DFT results

Crystal & Space group & Functional & Remark & Bulk over shear modulus & Longitudinal sound speed [km/s] & Transverse sound speed [km/s] & Mean sound speed [km/s] & Debye temperature [K] & Minimum lattice thermal conductivity [W/(m K)] \\
\hline
NbVZn$_4$ & F$\bar{4}$3m & DFT-r2SCAN & metallic, and in good metals electrons carry most of the heat & 1.58 & 5.14 & 3.01 & 3.34 & 410 & 1.1 \\
Th$_3$P$_4$ & I$\bar{4}$3d & DFT-r2SCAN & - & 1.84 & 4.78 & 2.69 & 2.99 & 311 & 0.69 \\